{"formula": "RuIr5", "sg": "Cmmm", "case": "+3% biaxial strain in the (001) plane", "xc": "MS1", "density of states within about 0.2 eV of the Fermi level [states/eV per atom]": 0.899}
{"formula": "TaNiP", "sg": "Pnma", "case": "(010) surface, 3.6 Å film", "xc": "r2SCAN", "density of states within about 0.2 eV of the Fermi level [states/eV per atom]": 0.462}
{"formula": "Ni2In", "sg": "Fd-3m", "xc": "LDA", "density of states within about 0.2 eV of the Fermi level [states/eV per atom]": 1.305}
{"formula": "Ti3O", "sg": "R-3c", "xc": "LDA", "density of states within about 0.2 eV of the Fermi level [states/eV per atom]": 0.543}
{"formula": "CrPd3", "sg": "I4/mmm", "case": "-1.6% biaxial strain in the (001) plane", "xc": "rMS-RPBEl", "density of states within about 0.2 eV of the Fermi level [states/eV per atom]": 1.152, "spin polarisation near the Fermi level [%]": 60.27, "largest spin moment on one atom [μB]": 3.267}
{"formula": "ScTaZr6", "sg": "P-6m2", "xc": "r2SCAN", "density of states within about 0.2 eV of the Fermi level [states/eV per atom]": 0.865}
{"formula": "NbWMoSe6", "sg": "Cm", "xc": "mBEEF", "density of states within about 0.2 eV of the Fermi level [states/eV per atom]": 0.403}
{"formula": "IrPtCu2Al4", "sg": "P3m1", "xc": "optB88-vdW", "density of states within about 0.2 eV of the Fermi level [states/eV per atom]": 0.286}
{"formula": "TiPd7(100) surface", "sg": "I4/mmm", "case": "3.9 Å film", "xc": "HSE06", "density of states within about 0.2 eV of the Fermi level [states/eV per atom]": 0.360}
{"formula": "NiCo2Ga3", "sg": "P4/mmm", "xc": "PBEsol", "density of states within about 0.2 eV of the Fermi level [states/eV per atom]": 0.525, "shear modulus (Hill average) [GPa]": 65.64, "Young's modulus (Hill average) [GPa]": 176.8, "elastic constant C11 [GPa]": 261.6, "elastic constant C12 [GPa]": 141.8, "elastic constant C13 [GPa]": 178.4}
{"formula": "Cr3Sn", "sg": "Pm-3n", "xc": "r2SCAN", "density of states within about 0.2 eV of the Fermi level [states/eV per atom]": 0.900, "shear modulus (Hill average) [GPa]": 93.67, "Young's modulus (Hill average) [GPa]": 245.8, "elastic constant C11 [GPa]": 351.4, "elastic constant C44 [GPa]": 89.53, "Poisson's ratio (Hill average)": 0.312}
{"formula": "AuCaBi", "sg": "F-43m", "xc": "r2SCAN", "density of states within about 0.2 eV of the Fermi level [states/eV per atom]": 0.100}